Calculated properties

With DFT-r2SCAN, we obtain for Sc₆NbO₁₂(21-34) surface in R-3 (O-terminated, with Sc₆NbO₁₀ beneath) an outward shift δz of outer O atoms with respect to mid-slab of 0.27 Å.

With DFT-r2SCAN, we obtain for Ca2Pt4Al3Ge in P-4m2 a wavelength of the reflectance dip of 610 nm and a reflectance at the dip of 60 %.

With DFT-HSE06, we obtain for MoCrB₂ in Amm2 a lowest zone-centre optic mode frequency (negative when imaginary) of 239.1 cm⁻¹.

With HSE06 + spin-orbit coupling, we obtain for electrons in Sn(SO3)2 in P21/c a maximum power factor divided by relaxation time at 600 K of 25 ×10¹⁰ W/(m K² s) and a maximum power factor divided by relaxation time at 900 K of 41 ×10¹⁰ W/(m K² s).